DFT results

1. PdPt3SiSn3Ti4 (#160): rSCAN volume of the unit cell (hexagonal axes) 681.7 Å³, number of atoms in the cell 36
2. Ag2Ga2Se3Te (#5): r2SCAN+rVV10 volume of the conventional unit cell 413.0 Å³, number of atoms in the cell 16
3. Ca2CeHfN4 (P2/m): DFT-r2SCAN conventional cell volume 114.3 Å³, number of formula units Z 1
4. AlLa2O6Sc (#123): DFT-r2SCAN unit cell volume 120.3 Å³, number of formula units Z 1
5. SeTeV6 (#147): MACE-MPA-0 (machine-learned potential) cell volume 332.8 Å³, number of formula units Z 3
6. TaRuCu3Pt (R3m): DFT-PBEsol unit-cell volume (hexagonal axes, Z = 3) 240.5 Å³
7. Cu3Au-type Ir3Ta: DFT (LDA) volume of the conventional unit cell 57.37 Å³, number of formula units Z 1, volume per atom 14.34 Å³
8. NiTm2Y (#62): DFT-PBE unit cell volume (16 atoms) 401.8 Å³, volume per atom 25.11 Å³
9. potassium metaniobate (KNbO3) (#221): LAK cell volume 64.97 Å³, number of formula units Z 1, volume per atom 12.99 Å³
10. Si3N4 (P2/m): DFT-r2SCAN unit-cell volume 640.6 Å³, number of atoms in the cell 56
11. CIY (#12): r2SCAN+D4 volume of the conventional unit cell 298.7 Å³, number of formula units Z 4, volume per atom 24.89 Å³
12. Pd3CuZn2 (P4/mmm): DFT-r2SCAN cell volume 81.84 Å³, number of formula units Z 1
13. B6FHN2Sc6 (#160): DFT-r2SCAN conventional cell volume (hexagonal axes) 516.0 Å³, number of atoms in the cell 48, volume per atom 10.75 Å³
14. Al2As3In8P6Sb (#6): DFT (LDA) volume of the unit cell 509.8 Å³, number of formula units Z 1, volume per atom 25.49 Å³
15. ordered Zn0.25Cd0.75O (#215): AM05 unit cell volume (8 atoms) 119.2 Å³
16. I3SrTl (#62): r2SCAN+rVV10 unit cell volume 803.0 Å³, number of atoms in the cell 20
17. Al2C4NbTi5 (#156): DFT-HSE06 volume of the conventional unit cell (12 atoms) 151.3 Å³
18. ordered Mg0.75Zn0.25O (#215): PET-OMat-S (machine-learned potential) unit-cell volume 98.32 Å³, number of atoms in the cell 8, volume per atom 12.29 Å³
19. AgLi2Sn (#225): DFT-r2SCAN volume of the conventional unit cell 272.2 Å³, number of atoms in the cell 16
20. Rb2PbBr4 (C2/m): DFT-PBEsol (remark: doubtful: it relaxed to a cell whose proportions differ from the given one's by over 8%) volume of the conventional unit cell 506.1 Å³, number of atoms in the cell 14, volume per atom 36.15 Å³
21. AgS8Sc5 (#216): DFT-r2SCAN unit cell volume 1235 Å³, number of atoms in the cell 56, volume per atom 22.06 Å³
22. In4GaBi5 (I-4m2): PET-OMat-S (machine-learned potential) cell volume V (20 atoms) 780.3 Å³
23. AsBMg4Se4 (#186): r2SCAN+rVV10 unit cell volume (Z = 2) 383.4 Å³
24. zinc hexafluorostannate (ZnSnF6) (#148): DFT-PBEsol conventional cell volume (hexagonal axes, Z = 3) 329.1 Å³
25. Cs3AgMg2Br9 (P-3m1): r2SCAN+rVV10 unit cell volume (Z = 1) 465.6 Å³
26. AgGaSSe (R3m): r2SCAN+D3(BJ) unit cell volume (hexagonal axes) 566.2 Å³, number of atoms in the cell 24
27. AgCd (#227): DFT-r2SCAN conventional cell volume (16 atoms) 300.8 Å³
28. hexagonal tripotassium antimonide: DFT-PBEsol unit cell volume (8 atoms) 332.1 Å³
29. N3Sc2Ti2 (#12): DFT-r2SCAN cell volume V (14 atoms) 167.9 Å³
30. LiNaSe (#129): rMS-RPBEl cell volume V (6 atoms) 125.9 Å³
31. GaHf4N2Zn (#187): SOGGA11 unit cell volume (8 atoms) 127.4 Å³
32. AsBiCaSrZn (#46): DFT-HSE06 unit cell volume (20 atoms) 579.4 Å³, volume per atom 28.97 Å³